{"formula": "intermetallic Cu2AuAl", "sg": "Pmmn, orthorhombic", "xc": "DFT (r2SCAN)", "Re εr at 633 nm wavelength": -15, "imaginary relative permittivity (2nk) at 633 nm": 8.1}
{"formula": "Y4Ge", "sg": "I4/mmm", "xc": "DFT (r2SCAN)", "magnetic moment per atom [μB per atom]": 0.00}
{"formula": "Mg2CdZnTe4 (magnesium cadmium zinc telluride)", "sg": "P-4m2, tetragonal", "xc": "DFT (r2SCAN)", "lowest zone-center optical phonon frequency (negative if imaginary) [cm^-1]": 35.01, "relative permittivity εr (electronic contribution, averaged over directions)": 6.160, "mean long-wavelength refractive index": 2.482}
{"formula": "RbBaNbS4 (rubidium barium niobium sulfide)", "sg": "P2_1/m, monoclinic", "xc": "r2SCAN+rVV10", "stiffness coefficient c46 [GPa]": -1.9}
{"formula": "intermetallic V3Cr2Pd", "sg": "P4/mmm, tetragonal", "xc": "DFT (r2SCAN)", "site-resolved magnetic moment (Cr) [μB]": -1.68, "site-resolved magnetic moment (Pd) [μB]": 0.11}
{"formula": "Fe8Co", "sg": "I4/mmm", "xc": "DFT (r2SCAN)", "slope of ln(magnetic moment) vs. ln(volume)": 0.51, "bulk modulus −V(∂P/∂V) [GPa]": 182}
{"formula": "CdSi (cadmium silicide)", "sg": "Cmcm, orthorhombic", "xc": "DFT (r2SCAN)", "ρ_calc [g/cm³]": 5.207, "avg. NN distance rNN [Å]": 2.485, "cell length a [Å]": 4.614, "b-axis length [Å]": 10.22, "lattice parameter c [Å]": 3.801, "average Cd-site bond length (6 nearest neighbors) [Å]": 2.997}
{"formula": "intermetallic FePt3", "sg": "Cmmm, orthorhombic", "xc": "DFT (r2SCAN)", "Vzz(Fe) [×10²¹ V/m²]": -4.28, "Fe quadrupolar asymmetry parameter ηQ": 0.48}
{"formula": "C3H3O3N2Br", "sg": "P2_1/m, monoclinic", "xc": "r2SCAN+rVV10", "bulk elastic modulus [GPa]": 14}
{"formula": "HfCrP (hafnium chromium phosphide)", "sg": "P-62m, hexagonal", "case": "(10-10) surface, 11.4 Å thick film", "xc": "DFT (r2SCAN)", "remark": "doubtful", "workfunction [eV]": 4.01}
{"formula": "HfZrO4 (hafnium zirconium oxide)", "sg": "Pc, monoclinic", "case": "pair made of a fluorine dopant on an oxygen site and a silicon dopant on a hafnium site, modeled as an ordered alloy", "xc": "PBE0", "remark": "some electrons of F_O–Si_Hf(-2) may be the host's own", "double acceptor level (2−/−) above Ev [eV]": 5.49}
{"formula": "Fe3Ga2Si3 (iron gallium silicide)", "sg": "P-1, triclinic", "xc": "hybrid DFT (HSE06)", "calculated bandgap energy [eV]": 0.33}